Simulation summary

Crystal; Space group; Functional; Unit cell volume (hexagonal axes, Z = 3) [Å³]
TiTe2; R-3m; LDA; 230.3